Computed values

* K2Au3 (space group Immm): DFT (PBEsol) cell volume V 262.5 Å³, number of atoms in the cell 10
* LaAuSb2 (space group No. 129): r²SCAN+rVV10, at 300 K with vibrations cell volume V 211.7 Å³, number of atoms in the cell 8
* Zn4SSeTe2 (space group No. 25): vdW-DF-C09 cell volume V 163.8 Å³, number of atoms in the cell 8
* LiZnSi (space group No. 216): r2SCAN meta-GGA cell volume V 196.8 Å³, number of atoms in the cell 12
* Ti2Be3Ga (space group No. 194): r2SCAN meta-GGA cell volume V (12 atoms) 144.7 Å³
* Ba3Fe4CrO12 (space group No. 5): r²SCAN+U cell volume V 653.6 Å³, number of atoms in the cell 40
* Zn3Fe2O6 (space group No. 160): r²SCAN+U cell volume V (hexagonal axes, Z = 3) 372.9 Å³
* LaAuGe (space group No. 186): DFT (PBE) cell volume V (Z = 2) 145.6 Å³
* alpha-MgCl2 (space group No. 166): r²SCAN+rVV10 cell volume V (hexagonal axes) 199.3 Å³, number of formula units Z 3
* Zr3ScS4 (space group No. 221): optPBE-vdW cell volume V 144.9 Å³, number of formula units Z 1
* beta-pyrochlore CsW2O6: PET-MAD-S 1.6 (machine-learned potential) cell volume V 1099 Å³, number of formula units Z 8
* HfSi (space group No. 65): AM05 cell volume V 67.77 Å³, number of atoms in the cell 4
* Cs5AgCl4 (space group No. 166): r2SCAN meta-GGA cell volume V (hexagonal axes, Z = 3) 1350 Å³
* monoclinic NiP2: r²SCANh cell volume V 175.4 Å³, number of formula units Z 4, volume per atom 14.62 Å³
* BaTi6O12 (space group R-3): r2SCAN meta-GGA cell volume V (hexagonal axes) 666.9 Å³, number of formula units Z 3, volume per atom 11.70 Å³
* CaZn2 (space group No. 74): r2SCAN meta-GGA cell volume V (12 atoms) 247.6 Å³, volume per atom 20.63 Å³